RhPt2Au in P4/mmm
functional: r2SCAN meta-GGA
magnetisation: 0.36 T
spin polarisation at Fermi level: -11 %

intermetallic VWCrRh₉ in R3m
functional: r2SCAN meta-GGA
magnetisation: 0.12 T
spin polarisation at Fermi level: 26 %